cubic intermetallic ScCuAgIn (F4̄3m); r2SCAN meta-GGA; shortest Ag–In bond length 2.84 Å; shortest Cu–In bond length 2.84 Å; shortest Sc–Cu bond length 2.84 Å
orthorhombic ZnC₄N₄H₂S₆ (Pbcn); r2SCAN+rVV10; density-of-states mass md* for holes 12 mₑ; effective density of states for holes at room temperature 1e+21 cm⁻³; energy separation between the two highest valence bands 0.00 eV
cubic LuCu₅, at the lattice parameters of UCu₅; r2SCAN meta-GGA; mean NN distance 2.588 Å; Lu-site bond length averaged over the 16 nearest neighbours 2.917 Å
orthorhombic intermetallic Lu₂NiIn₂Sn₄ (Cmmm); r2SCAN meta-GGA; bulk modulus K 70 GPa
HgCdS2 (P3m1); r2SCAN+rVV10; specific isochoric heat capacity cv at T = 298 K 0.247 kJ/(kg K)
monoclinic barium calcium tin telluride (Ba₂CaSnTe₄) (P2/m); r2SCAN+rVV10 (remark: without LO-TO splitting); top zone-centre optical mode 173 cm⁻¹
chalcopyrite CdGeP2 (I-42d), interstitial H, in the growth that favours it most; r2SCAN with HSE06 band edges (remark: further charges may be stable); formation energy at the VBM for charge state +1 0.64 eV; formation energy at the VBM for charge state -1 3.29 eV
orthorhombic nickel gold nitride (Ni₃AuN) (Pmmm); r2SCAN meta-GGA; nickel 3d occupation number per atom 8.7; DOS-weighted average of E − EF over occupied Ni 3d states -1.83 eV; gold 5d occupation number per atom 9.7; DOS-weighted average of E − EF over occupied Au 5d states -4.56 eV; nitrogen 2p occupation number per atom 4.2; DOS-weighted average of E − EF over occupied N 2p states -6.85 eV
Pt/GaAs (001) metal-semiconductor junction; r2SCAN meta-GGA; interfacial energy -0.88 J/m²
Sc2MgPd2Zn2 (C2/m); r2SCAN meta-GGA; average Bader volume per Sc atom 12.0 Å3; average Bader volume per Mg atom 6.2 Å3; average Bader volume per Pd atom 27.4 Å3; average Bader volume per Zn atom 18.5 Å3
tetragonal sodium indium aluminum selenide (Na₂InAlSe₄) (I4̄); HSE06 hybrid DFT; lowest optical phonon frequency at Γ (imaginary shown as negative) 56.42 cm⁻¹
Ba5PtSe4 (I4/mmm), at 300 K; r2SCAN+rVV10; percentage ratio of third-order to harmonic forces under classical thermal sampling 20; percentage of the inverse lifetime of heat-carrying phonons due to four-phonon collisions 17; 100 × κC/(κP + κC) 3
CsEuAg2Te4 (P4mm); r2SCAN+rVV10; electronic density of states at the Fermi level N(EF) 0.41 per eV per atom
tetragonal platinum lead phosphide (Pt₅PbP) (P4/mmm), under biaxial strain of +1.2% in the (110) plane; HSEsol+SOC; calculated band gap Eg 0.00 eV
trigonal intermetallic Ti₂Co₄Al₃ (P3̄m1); r2SCAN + SOC; magnetic polarization J (spin only) 0.41 T
27R-SiC (R3m), H interstitial (Hᵢ), Δμ at the growth limit of lowest defect ΔHf; r2SCAN with HSE06 band edges; ΔHf (EF = E_VBM + Eg/2) 2.77 eV
monoclinic barium cerium chromium oxide (Ba₃CeCr₂O₉) (C2); HSE06 hybrid DFT; calculated direct band gap 2.48 eV
rhombohedral aluminum telluride (Al₂Te₃) (R3); HSE06 hybrid DFT; calculated direct band gap 1.43 eV; calculated electronic band gap Eg with SOC included 1.12 eV; calculated lowest direct bandgap including spin-orbit interaction 1.16 eV; vs experimental value: Al2Te3 (hexagonal, P63mc): band gap 2.2 eV; Al2Te3 (phase not stated): band gap 2.4 eV
monoclinic CsYGeS₃ (P2₁/m); r2SCAN+rVV10; sulfur 3p occupation number per atom 4.8; DOS-weighted average of E − E_VBM over occupied S 3p states -2.39 eV
a-AlGeOx (Al:Ge = 67:33); r2SCAN+rVV10 (remark: a learned potential made the glass); ρ 3.844 g cm⁻³; Young's modulus (Y) 131.474 GPa; average cation CN 4.679; mean bond length ⟨d⟩ 1.814 Å; formation energy per atom -2.660 eV atom⁻¹
tetragonal intermetallic Zr₂MoIn (P4/mmm); DFT-LDA; near-Fermi-level density of states (DOS, window half-width ≈ 0.2 eV) 0.613 states/eV per atom; ⟨vF⟩ 3.878 10⁵ m/s
orthorhombic lanthanum germanide (La₃Ge₇) (Cmmm); r2SCAN meta-GGA; electronic density of states at the Fermi level N(EF) 0.46 per eV per atom
monoclinic C₁₃H₂₂O₂ (P2₁); r2SCAN+rVV10; hole eff. mass (a direction) 2.2 mₑ; hole effective mass along the b axis 4.0 mₑ
rhombohedral ordered Mg₀.₅Cd₀.₅Se (R3m), interstitial Se (Seᵢ); r2SCAN+rVV10 with HSE06 band edges; zero-phonon transition energy for electron capture by the q = +1 defect 2.12 eV; Franck–Condon shift for electron capture at charge +1 0.27 eV; mean energy of the phonons coupled to electron capture by a center of charge +1 29 meV; lower bound on the electron–phonon coupling strength (Huang–Rhys S) for electron capture at defect charge +1 9.1; classical electron capture barrier ΔEb (initial charge +1) 3.21 eV; luminescence band maximum for radiative capture of an electron by the defect with charge +1 1.85 eV